Crystal & Symmetry & Method & r2SCAN spin splitting at the valence band maximum [meV] & Linear-in-k spin-splitting parameter of the valence band edge from r²SCAN [eV Å] & Rashba character of the spin texture around the valence band maximum in r²SCAN [%] & r2SCAN spin splitting at the conduction band minimum [meV] & CBM k-linear spin-splitting strength (r2SCAN+SOC) [eV Å] \\
\hline
Rb$_{4}$NaTa$_{5}$O$_{15}$ & Pm & r2SCAN with spin-orbit coupling & 0.000 & 0.01 & 0.00 & 0.000 & 0.17 \\